Calculated properties

Compound  Symmetry  Method  μ$_{n}$ (directional avg., T = 300 K) [cm² V⁻¹ s⁻¹]  Basal-plane electron mobility at 300 K [cm² V⁻¹ s⁻¹]  Electron mobility μ$_{e}$ in the c direction at 300 K [cm² V⁻¹ s⁻¹]  Mean μ$_{e}$ in the strained plane at 300 K [cm² V⁻¹ s⁻¹]  Mobility of electrons along the normal to the strained plane at T = 300 K [cm² V⁻¹ s⁻¹]  p-type carrier mobility at 300 K (orientational average) [cm² V⁻¹ s⁻¹]
ordered Sc$_{0.75}$Al$_{0.25}$N  I4/mmm  PBEsol on HSE06 bands + spin-orbit coupling  309.9  388.4  152.8  388.4  152.8  188.6